1. Mn2FePtNi4 in Pmm2: GGA-PBEsol unit-cell volume (Z = 1) 91.91 Å³
2. LiMg2Tl in Fm-3m: PET-OMat-S (machine-learned potential) unit cell volume 340.9 Å³, number of atoms in the cell 16, volume per atom 21.31 Å³
3. TaTiC2 in P4/mmm: GGA-PBEsol conventional cell volume 41.94 Å³, number of formula units Z 1, volume per atom 10.48 Å³
4. Zr2NbAu in P4/mmm: r2SCAN-L unit cell volume 80.69 Å³, number of atoms in the cell 4, volume per atom 20.17 Å³